Computed values

Compound & Symmetry & System & Functional & Remark & Result \\
\hline
Mg₂(OH)₃Cl & Pnma & - & r²SCAN & - & mean Bader charge on magnesium atoms 1.76 e; mean Bader charge on oxygen atoms -1.47 e; mean Bader charge on hydrogen atoms 0.58 e; mean Bader charge on chlorine atoms -0.85 e \\
CaFe2F10 & Pc & - & r2SCAN+U and HSE06 & - & vibrational frequency with the highest IR intensity 621 cm-1; intensity of the strongest infrared line 527 km/mol; sum of infrared (IR) band intensities 4126 km/mol; highest longitudinal-optic (LO) polar mode frequency 764 cm-1 \\
PdZrTe₃ & P2₁/m & - & r2SCAN+rVV10 & - & Pd–Te nearest-neighbor distance 2.65 Å; Zr–Te nearest-neighbor distance 2.85 Å \\
In₂SnS₄ & Cmcm & - & r²SCAN & has imaginary modes & most imaginary phonon frequency -87 cm-1; max. phonon frequency 316 cm-1 \\
La₄Y₃MgTe₈ & R3̄m & - & r2SCAN+rVV10 & - & ε_2^inter(0.5 eV) 28; ε_2^inter(0.75 eV) 11; ε_2^inter(1 eV) 5.3; ε_2^inter(1.25 eV) 3.4; ε_2^inter(1.5 eV) 3.5; ε_2^inter(2 eV) 3.8 \\
Ca₃MnN₃ & Cmcm & (010)-oriented surface, Ca-terminated, with 2 Ca beneath & r²SCAN & The ionisation energy lies outside the usual range, so it may be wrong & E_surf 0.8 J/m² \\
Hf₅Ru₄Ir & P4/mmm & - & r²SCAN & - & occupation n_5d per Hf atom 2.9; occupied Hf 5d band centre relative to E_F -3.43 eV; occupation n_4d per Ru atom 7.4; occupied Ru 4d band centre relative to E_F -3.14 eV; occupation n_5d per Ir atom 7.9; occupied Ir 5d band centre relative to E_F -3.85 eV \\
Cu2ZnSnS4 & P-42m & - & r²SCAN & - & Cu-projected ⟨ω_ph⟩ 114 cm-1; Zn-projected ⟨ω_ph⟩ 144 cm-1; Sn-projected ⟨ω_ph⟩ 141 cm-1; S-projected ⟨ω_ph⟩ 267 cm-1 \\